First-principles data

[r2SCAN+U+rVV10] HgCoF₂ (R3̄m, No. 166): N(EF) with SOC = 0.11 per eV per atom